crystal & symmetry & method & result \\
\hline
ZnPd$_{3}$Mn$_{2}$ & P2/m, #10 & r²SCAN & largest spin moment within a sphere 4.11 μB \\
AgMo(SO4)2 & C2/m & r2SCAN+U & bulk over shear modulus 2.06; longitudinal sound speed 4.20 km/s; transverse sound speed 2.28 km/s; mean sound speed 2.54 km/s; Debye temperature 318 K; minimum lattice thermal conductivity 0.86 W/(m K) \\